Calculated properties

tetragonal V4Ag2SrO12 (No. 125), holes by r²SCAN + spin-orbit coupling (remark: The holes are so heavy that they may hop rather than move in bands, which the calculation assumes) → Seebeck coefficient at 900 K (doping 1e+18 per cm³) 806 μV/K, Seebeck coefficient at 900 K (doping 1e+19 per cm³) 608 μV/K, Seebeck coefficient at 900 K (doping 1e+20 per cm³) 409 μV/K, Seebeck coefficient at 900 K (doping 1e+21 per cm³) 208 μV/K